With r2SCAN+rVV10, we obtain for cubic SiC2N4(100)/tetragonal HgI2(001) a shortest distance across of 2.20 Å.
Calculations on monoclinic Nb2O5(100)/trigonal GeO2(10-10) with r2SCAN+rVV10 yield a shortest distance across of 1.75 Å.
Calculations on CrB-type TaB(001)/hexagonal MoTe2(0001) with r2SCAN+rVV10 yield a shortest distance across of 2.83 Å and an interface dipole of -0.46 eV.
Calculations on pyrite-type PdAs2(100)/cubic GaP(100) with r2SCAN+rVV10 yield a shortest distance across of 2.27 Å.
Calculations on fcc Pt(100)/orthorhombic OsP2(101) with r2SCAN+rVV10 yield a shortest distance across of 2.26 Å and an interface dipole of 0.735 eV.
Calculations on P3121 AlPO4(10-10) on I4122 CdAs2(110) with r2SCAN+rVV10 yield a shortest distance across of 2.14 Å.
With r2SCAN+rVV10, we obtain for L12 HfIr3(110)/perovskite GdScO3(100) a shortest distance across of 2.02 Å and an interface dipole of 0.611 eV.
Calculations on orthorhombic SrRuO3(100)/cubic Cu3VS4(110) with r2SCAN+rVV10 yield a shortest distance across of 1.93 Å and an interface dipole of -0.89 eV.
Calculations on Fddd TiGe2(111) on P4/nmm LaCuOSe(102) with r2SCAN+rVV10 yield a shortest distance across of 1.85 Å and an interface dipole of 0.73 eV.
With r2SCAN+rVV10, we obtain for Pm-3m HoRh(110) on R-3m TlBiTe2(10-14) a shortest distance across of 2.63 Å and an interface dipole of -0.612 eV.
Calculations on orthorhombic Ru4Si3(001)/fluorite ThO2(111) with r2SCAN+rVV10 yield a shortest distance across of 1.79 Å and an interface dipole of 1.61 eV.
Calculations on I4/mcm CuAl2(110) on C2/m As2Te3(100) with r2SCAN+rVV10 yield a shortest distance across of 2.44 Å and an interface dipole of 0.10 eV.
Calculations on Fm-3m Ag(110) on Pnma BaCu2S2(100), fit 3 with r2SCAN+rVV10 yield a shortest distance across of 2.42 Å and an interface dipole of -0.613 eV.
With r2SCAN+rVV10, we obtain for I-42d SiO2(001) on R3m InSe(0001) a shortest distance across of 2.10 Å.
With r2SCAN+rVV10, we obtain for cubic PrB6(111)/hexagonal InGaO3(0001) a shortest distance across of 1.47 Å and an interface dipole of -0.20 eV.
Calculations on orthorhombic Pd7Se4(010)/monoclinic TiS3(101) with r2SCAN+rVV10 yield a shortest distance across of 2.29 Å.